Formula  Space group  System  Theory  Remark  Result
CaGe4O9  C2  +1% biaxial strain in the (010) plane  TPSS  doubtful  hole mass (harmonic mean over directions) 7.006 m_e
AgCuCl2  P-4m2  -  DFT-r2SCAN  -  hole mass (harmonic mean over directions) 1.015 m_e
Ga2ZnS2Te2  C2  -  DFT-PBEsol  -  hole mass (harmonic mean over directions) 0.229 m_e; shear modulus (Hill average) 23.52 GPa; Young's modulus (Hill average) 59.28 GPa; Poisson's ratio (Hill average) 0.260; longitudinal speed of sound in a polycrystal 3.831 km/s
SnCdAg2Te2SSe  P1  -  mBJ  -  hole mass (harmonic mean over directions) 0.349 m_e; median energy of the optical transitions 4.528 eV
HfS2O6  P-3m1  -  optB88-vdW  -  hole mass (harmonic mean over directions) 1.562 m_e
Sr4SbTe2Cl  I4/mmm  -  DFT-r2SCAN  -  hole mass (harmonic mean over directions) 0.501 m_e
niobium pentoxide  Pbam  -  DFT-r2SCAN  -  hole mass (harmonic mean over directions) 4.336 m_e
Al2Cu2SeS3  C2  -  DFT-PBEsol  -  hole mass (harmonic mean over directions) 0.532 m_e; shear modulus (Hill average) 34.39 GPa; Young's modulus (Hill average) 91.08 GPa; highest zone-centre vibration of the computed cell 430.2 cm⁻¹; energy of mixing from CuAlSe2 and CuAlS2 in the I-42d structure 4.611 meV/atom; Poisson's ratio (Hill average) 0.324
RhAuGeS4  Imma  -  DFT-PBEsol  -  hole mass (harmonic mean over directions) 0.556 m_e; median energy of the optical transitions 2.843 eV
Cu2SrO2  I4_1/amd  +2% biaxial strain in the (001) plane  DFT-r2SCAN  -  hole mass (harmonic mean over directions) 0.838 m_e; energy relative to the unstrained cell 2.933 meV/atom; mean in-plane stress, positive in tension 1.765 GPa
InScYN3  P3m1  -  DFT (LDA)  doubtful  hole mass (harmonic mean over directions) 0.412 m_e
Ta4ZnCa3N4O8  P-42m  -  DFT-r2SCAN  -  hole mass (harmonic mean over directions) 0.400 m_e